Simulation summary

With DFT-r2SCAN, we obtain for orthorhombic Ba1 Li1 S3 Sc1 (Cmcm, orthorhombic) a mean atoms-in-molecules (AIM) charge on Li of 0.86 e, a mean atoms-in-molecules (AIM) charge on Ba of 1.50 e, a mean atoms-in-molecules (AIM) charge on Sc of 1.89 e and a mean atoms-in-molecules (AIM) charge on S of -1.42 e.

Calculations on tetragonal Sc1 Sn2 Zr3 (P-4m2, tetragonal) with DFT-r2SCAN yield a mean atoms-in-molecules (AIM) charge on Sc of 1.21 e, a mean atoms-in-molecules (AIM) charge on Zr of 0.90 e and a mean atoms-in-molecules (AIM) charge on Sn of -1.95 e.